According to rev-vdW-DF2, brucite-type CdH₂O₂ has a conventional cell volume (5 atoms) of 50.18 Å³.

According to CHGNet 0.3.0 (machine-learned potential), tetragonal iridium dioxide (No. 136) has a cell volume V of 65.89 Å³ and a number of formula units Z of 2.

According to PBEsol, tetragonal Ca₂GeTe₂F₂ (No. 115) has a unit cell volume (7 atoms) of 160.2 Å³.

According to HSE12s, phi-AgIn₂ has a unit cell volume of 273.2 Å³, a number of formula units Z of 4 and a volume per atom of 22.76 Å³.

According to r2SCAN, hexagonal Mn₃Ni₃Ga₂ (No. 187) has a unit cell volume (Z = 1) of 100.6 Å³.

According to r2SCAN+U, orthorhombic Cu₃MgO₄ (No. 25) has a unit cell volume of 238.3 Å³ and a number of formula units Z of 3.

According to r2SCAN, cubic YbMgNiH₄ (No. 198) has a cell volume V of 288.7 Å³ and a number of atoms in the cell of 28.

At the N12 level, monoclinic BaMgAg₂Au₃ (No. 5) shows a conventional cell volume (14 atoms) of 294.8 Å³.

According to r2SCAN, tetragonal Ti₅Ga₂Si (No. 140) has a cell volume (32 atoms) of 518.1 Å³.

At the PBE level, In2CO (P-6m2) shows a cell volume of 63.80 Å³, a number of atoms in the cell of 4 and a volume per atom of 15.95 Å³.

According to r2SCAN+rVV10, monoclinic CdIn₂Se₂S₂ (No. 5) has a unit-cell volume of 378.4 Å³ and a number of formula units Z of 2.

According to PBE, orthorhombic SmTl (No. 63) has a unit cell volume (Z = 4) of 244.2 Å³.